{"compound": "WTeS on PtTe2", "method": "r²SCAN+rVV10", "binding energy Eb [meV/Å²]": 16.3, "interlayer distance d [Å]": 3.52, "interface dipole Δ [eV]": 0.137}
{"compound": "Cs2Na2CeSe4", "space_group": "C2/m", "method": "r²SCAN+rVV10", "hole effective mass at 7° from the a axis [m0]": 1.7, "b-axis hole effective mass [m0]": 1.9, "hole effective mass at 7° from the normal to the ab plane [m0]": 6.9}
{"compound": "SrVSi2O6", "space_group": "C2/c", "system": "at T = 600 K", "method": "r²SCAN+U", "lattice thermal conductivity (κl) along [100] [W/m·K]": 3.6, "lattice contribution to the b-axis thermal conductivity [W/m·K]": 2.9, "lattice thermal conductivity along the c axis [W/m·K]": 4.8}
{"compound": "Pb2AuI7", "space_group": "P-1", "system": "holes", "method": "r²SCAN + spin-orbit coupling", "remark": "The undoped crystal's own electrons and holes change the coefficient by 10 μV/K or more up to 10¹⁸ per cm³ at 600 K and up to 10¹⁹ at 900 K, and the second set's often at heavier doping and lower temperature too. Those values, of which some even have their sign reversed, hang on the gap, and on giving electrons and holes the same relaxation time. r2SCAN usually makes a gap too narrow. HSE06 gives these bands a gap of 1.29 eV", "absolute Seebeck coefficient S(T = 900 K) at doping level N = 1e+18 cm⁻³ [uV/K]": -232, "absolute Seebeck coefficient S(T = 900 K) at doping level N = 1e+19 cm⁻³ [uV/K]": 333, "absolute Seebeck coefficient S(T = 900 K) at doping level N = 1e+20 cm⁻³ [uV/K]": 374, "absolute Seebeck coefficient S(T = 900 K) at doping level N = 1e+21 cm⁻³ [uV/K]": 185}
{"compound": "NiIr5", "space_group": "Cm", "method": "DFT (r2SCAN)", "N_3d(EF) of Ni in states/(eV·Ni atom)": 1.23, "N_5d(EF) of Ir in states/(eV·Ir atom)": 1.05}
{"compound": "bixbyite indium oxide", "space_group": "Ia-3", "system": "(Zr_In–V_O) defect complex", "method": "hybrid DFT (HSE06)", "remark": "shallow levels aren't counted", "maximum stable defect charge q [e]": 3, "lowest stable charge state [e]": 1}
{"compound": "TaSi3C2Ge2", "space_group": "P-4m2", "method": "DFT (r2SCAN)", "formation enthalpy [eV atom⁻¹]": 0.16}
{"compound": "lithium peroxide (20-1)", "space_group": "C2/m", "system": "Li-terminated, with O beneath, from the bulk band edges", "method": "hybrid DFT (HSE06)", "valence band maximum below the vacuum level [eV]": 5.06}
{"compound": "Sr2OPo", "space_group": "P4/nmm", "system": "V_Sr^× (10-fold site), 32-atom supercell, referenced to the pure elements", "method": "hybrid DFT (HSE06)", "remark": "doubtful: it includes the strain energy of another functional's geometry", "formation energy [eV]": 5.67}
{"compound": "technetium tetrachloride", "space_group": "Pbca", "method": "r²SCAN+rVV10", "formation enthalpy [eV atom⁻¹]": -1.04}
{"compound": "P63/mmc Tm(0001) on Immm Rb2PtS2(011)", "method": "r²SCAN+rVV10", "shortest distance across the interface [Å]": 2.74, "interface dipole Δ [eV]": 2.19}
{"compound": "CsBiIn2Br6", "space_group": "R3", "method": "DFT (r2SCAN)", "r2SCAN-calculated gap in the absence of spin-orbit effects [eV]": 1.93}
{"compound": "RbClO2", "space_group": "Cmcm", "method": "DFT (r2SCAN)", "bulk modulus B0 [GPa]": 20}
{"compound": "Sc4Ti2Cu8Be12Zn3", "space_group": "I4/mmm", "method": "DFT (r2SCAN)", "volumetric mass density [g/cm3]": 5.17, "decomposition energy ΔEd (compound minus competing phases) [meV/atom]": 28, "cohesion energy [eV atom⁻¹]": 3.91, "total DOS at the Fermi energy [per eV per atom]": 0.38}
{"compound": "alpha-FeSO4", "space_group": "Cmcm", "method": "r²SCAN+U", "me* along b [m0]": 7.7, "me*[001] [m0]": 12, "electron effective mass along a [m0]": 19}
{"compound": "CoTcO4Cl", "space_group": "P-1", "method": "r²SCAN+U+rVV10", "calculated bandgap energy [eV]": 1.71}
{"compound": "Li2MnCl6", "space_group": "P2_1/c", "method": "r²SCAN+U", "electron density-of-states effective mass [m0]": 5.1, "Nc at 300 K [cm^-3]": 2.9e+20, "energy separation to the next conduction band of the same spin [eV]": 0.00, "energy offset to the CBM of the other spin channel [eV]": 1.80, "hole mass [m0]": 13, "density of states effective mass of holes [m0]": 12}
{"compound": "AuGaTiS4", "space_group": "P2_1/c", "method": "r²SCAN+rVV10", "calculated bandgap energy [eV]": 0.00}
{"compound": "Co68Y19Al7B6 metallic glass", "method": "DFT (r2SCAN)", "remark": "a learned potential made the glass", "vibrational specific heat (harmonic, T = 100 K) [J/g·K]": 0.239, "vibrational specific heat (harmonic, T = 150 K) [J/g·K]": 0.311, "vibrational specific heat (harmonic, T = 200 K) [J/g·K]": 0.349, "vibrational specific heat (harmonic, T = 250 K) [J/g·K]": 0.370, "vibrational specific heat (harmonic, T = 300 K) [J/g·K]": 0.384, "vibrational specific heat (harmonic, T = 400 K) [J/g·K]": 0.398}
{"compound": "SrAu2GeS4", "space_group": "I222", "method": "r²SCAN+rVV10", "G [GPa]": 10.6, "Young's modulus (Y) [GPa]": 29.0, "negative ratio of transverse to axial strain": 0.36, "volumetric mass density [g/cm3]": 6.00, "bulk modulus B [GPa]": 33.4, "universal anisotropic index": 2.5}
{"compound": "Hf2Fe2Zn", "space_group": "Immm", "method": "DFT (r2SCAN)", "V/N [Å3/atom]": 16.0}
{"compound": "Pd2SnTe (0001)", "space_group": "P-6m2", "method": "r²SCAN+rVV10", "work function [eV]": 5.20}
{"compound": "Sr2Bi2O5", "space_group": "P2_1/m", "system": "N_O, Wyckoff 2e, fractional coordinates (0.52, 0.25, 0.75), defect formation energy minimized over allowed chemical potentials", "method": "r²SCAN with HSE06 band edges", "formation energy (EF = Eg/2) [eV]": 2.95}
{"compound": "FeRuIr2", "space_group": "I4/mmm", "system": "99Ru Mössbauer spectrum", "method": "DFT (r2SCAN)", "chemical isomer shift of Ru relative to ruthenium metal [mm/s]": -0.16}
{"compound": "Ca3Ni4As4", "space_group": "Pmmm", "method": "DFT (r2SCAN)", "3d-projected electron count per Ni site in the occupied bands": 9.0, "nickel 3d band centre (filled states only, Fermi level at zero) [eV]": -1.80, "4s-projected electron count per As site in the occupied bands": 1.7, "arsenic 4s band centre (filled states only, Fermi level at zero) [eV]": -11.61, "4p-projected electron count per As site in the occupied bands": 4.2, "arsenic 4p band centre (filled states only, Fermi level at zero) [eV]": -3.69}
{"compound": "Nb2Mo3S7Se3", "space_group": "Cm", "system": "sheet, 2-layer slab", "method": "r²SCAN+rVV10", "remark": "doubtful", "work function [eV]": 5.97}
{"compound": "CuGaGeS4", "space_group": "I-4", "system": "at 300 K", "method": "DFT (r2SCAN)", "a-axis lattice thermal conductivity of a single 100 nm grain [W/m·K]": 4.3, "lattice thermal conductivity along the b axis within a single 100 nm grain [W/m·K]": 4.3, "κL along c in a single 100 nm grain [W/m·K]": 4.9}
{"compound": "hexagonal-diamond germanium", "space_group": "P6_3/mmc", "system": "uniaxially strained by +1% along [1-100]", "method": "Tersoff (force field)", "lowest optical phonon frequency at Γ (imaginary shown as negative) [cm⁻¹]": 109.6}
{"compound": "Ba7In2P2", "space_group": "Cmmm", "method": "DFT (r2SCAN)", "V/N [Å3/atom]": 42.3}
{"compound": "HfCu2Al5", "space_group": "I4/mmm", "method": "DFT (r2SCAN)", "λ_dip (reflectance) [nm]": 470, "R at the reflectance dip [%]": 54}
{"compound": "KMo2(PO4)3", "space_group": "Pbcn", "method": "r²SCAN+U", "formation enthalpy [eV atom⁻¹]": -2.33}
{"compound": "hP12-tungsten diboride", "space_group": "P6_3/mmc", "method": "DFT (r2SCAN)", "N_5d(EF) of W in states/(eV·W atom)": 0.59, "N_2p(EF) of B in states/(eV·B atom)": 0.065}